Calculated properties

strontium magnesium arsenide (Sr<sub>2</sub>Mg<sub>7</sub>As<sub>6</sub>) (space group R-3); r²SCAN+rVV10; volume of the unit cell (hexagonal axes, 45 atoms): 1064 Å³
PbTaNO<sub>2</sub> (space group Imma); DFT (r2SCAN); volume of the conventional unit cell (20 atoms): 268.5 Å³; volume per atom: 13.42 Å³
ScSbSe (space group I4/mmm); PET-OMat-S (machine-learned potential); unit-cell volume (Z = 4): 282.1 Å³; volume per atom: 23.51 Å³
magnesium iron oxide (MgFe<sub>5</sub>O<sub>9</sub>) (space group P-1); r²SCAN+U; unit cell volume: 303.3 Å³; number of atoms in the cell: 30; volume per atom: 10.11 Å³
intermetallic Mo<sub>2</sub>WPt<sub>12</sub> (space group I4/m); DFT (PBEsol); volume of the unit cell: 448.7 Å³; number of formula units Z: 2
Cd<sub>2</sub>HF<sub>3</sub> (space group Pn-3m); DFT (r2SCAN); cell volume (Z = 2): 153.4 Å³
lanthanum(III) oxide (space group R-3c); PET-OMat-S (machine-learned potential); unit cell volume (hexagonal axes): 536.7 Å³; number of atoms in the cell: 30
intermetallic Pt<sub>2</sub>Cu<sub>2</sub>Ga (space group R-3m); PET-OMat-S (machine-learned potential); conventional cell volume (hexagonal axes, Z = 3): 213.6 Å³